r²SCAN predicts that rhombohedral AgNi₆S₈ (R3̄, No. 148) has a T_Curie of 79 K, a magnetic transition temperature from mean-field theory (MFT) of 101 K, a Curie-Weiss temperature θ_CW of 101 K and a magnon bandwidth of 208 meV. r²SCAN gives BaGdO3 (R-3c) a T_Curie of 343 K, a magnetic transition temperature from mean-field theory (MFT) of 428 K, a Curie-Weiss temperature θ_CW of 428 K and a magnon bandwidth of 59 meV. r²SCAN predicts that cubic V₂CrMn (F4̄3m, No. 216) has a T_Curie of 1680 K, a magnetic transition temperature from mean-field theory (MFT) of 2520 K, a Curie-Weiss temperature θ_CW of -4960 K and a magnon bandwidth of 679 meV. r²SCAN predicts that rhombohedral AlCr₂VS₆ (R3, No. 146) has a T_Curie of 152 K, a magnetic transition temperature from mean-field theory (MFT) of 230 K, a Curie-Weiss temperature θ_CW of 197 K, a magnon bandwidth of 110 meV, a spin wave stiffness D of 95 meV Å² and an exchange stiffness A of 1.8 pJ/m. r²SCAN+U+rVV10 gives monoclinic V₂O₃(OH)₂ (C2/m, No. 12) a T_Curie of 42 K, a magnetic transition temperature from mean-field theory (MFT) of 75 K, a Curie-Weiss temperature θ_CW of 75 K, a magnon bandwidth of 70 meV, a spin wave stiffness D of 46 meV Å² and an exchange stiffness A of 0.43 pJ/m. r²SCAN gives ZrMnNi (Imma) a T_Curie of 771 K, a magnetic transition temperature from mean-field theory (MFT) of 905 K, a Curie-Weiss temperature θ_CW of 905 K and a magnon bandwidth of 247 meV.